| Crystal | Space group | System | measured | Functional | Remark | Result |
|---|---|---|---|---|---|---|
| Se2Sn | - | neutral tin vacancy (V_{Sn}) in a sheet, cell size N_atoms = 36 | - | GGA-PBEsol | - | ionization potential 5.4 eV |
| cubic CdF2 | - | (1 1 0) surface, 15.2 Å thick film | CdF2 (Fm-3m): surface ionisation energy = 11.7 eV (photoemission threshold, UPS) | r²SCAN+D3(BJ) | - | surface ionization energy 7.6 eV |
| rhombohedral Ba2CuIO2 | R-3m | (10-14) surface | - | r²SCAN+rVV10 | - | surface ionization energy 3.9 eV |
| N4Si3 | - | (0001)-cut slab, slab thickness of about 7 Å | - | revTPSS | - | ionization potential 5.8 eV |
| monoclinic Ag3Cl5Na2 | C2/m | (0 1 0) surface, 3.9 Å thick film | - | GGA-PBEsol | - | surface ionization energy 5.7 eV |
| GaAlPAs | P3m1 | (11-20) surface, 9.8 Å film | - | r²SCAN | - | surface ionization energy 5.5 eV |
| rhombohedral As2MgSn | R3m | (11-20) surface, 4.3 Å thick film | - | RPBE | - | surface ionization energy 5.2 eV |
| InSe | - | freestanding sheet | - | r²SCAN | - | ionization potential 6.3 eV |
| trigonal CaI2 | P-3m1 | (0001) surface | - | r²SCAN+rVV10 | - | surface ionization energy 7.0 eV |
| PtSSe | - | freestanding sheet, parallel bilayer, Se-on-S stacking | - | DFT-LDA | doubtful | ionization potential 6.4 eV |
| HfSeTe | - | freestanding sheet | - | HSE | - | ionization potential 4.8 eV |
| Te-I | - | (0001) surface, 17.9 Å thick film | Te (P3121): surface ionisation energy = 4.9 eV (photoemission threshold) | GGA-PBE | - | surface ionization energy 5.0 eV |
| monoclinic GeO4Si | C2 | (0 0 1) surface, 19.0 Å thick film | - | GGA-PBE | - | surface ionization energy 8.2 eV |
| rhombohedral SbScSeTe2 | R3m | freestanding sheet, 1L | - | PBE+D3(BJ) | doubtful | surface ionization energy 5.7 eV |
| S2W | - | freestanding sheet, parallel bilayer, S-on-W stacking | - | PBE+D3(BJ) | doubtful | ionization potential 5.3 eV |
| trigonal AlGa2P3 | P3m1 | (11-20) surface, 3.9 Å thick film | - | DFT-LDA | - | surface ionization energy 5.9 eV |
| Hf3S4Se2 | - | freestanding sheet, -1.5% in-plane biaxial strain | - | HSE06@PBE | - | ionization potential 6.3 eV |
| SSe3W2 | - | freestanding sheet | - | HSE | doubtful | ionization potential 5.8 eV |
| BrClCr2O2 | - | freestanding sheet | - | GGA-PBEsol | - | ionization potential 5.3 eV |
| hexagonal BO3SbSr3 | P6_3/mmc | (11-28) surface | - | r²SCAN+rVV10 | - | surface ionization energy 3.3 eV |
| GaInS2 | - | freestanding sheet | - | r²SCAN | doubtful | ionization potential 6.8 eV |
| orthorhombic O4SiSn | Pmn2_1 | (1 0 0) surface, 4.4 Å thick film | - | PBE0@PBE | - | surface ionization energy 8.5 eV |
| rhombohedral PbSnTe2 | R-3m | (11-20) surface, 4.6 Å thick film | - | GGA-PBE | - | surface ionization energy 4.6 eV |
| MgO2Zn | - | (010)-cut slab, approximately 11 Å in thickness, {10-10}-oriented with respect to the parent hexagonal axes | - | GGA-PBEsol | - | ionization potential 5.2 eV |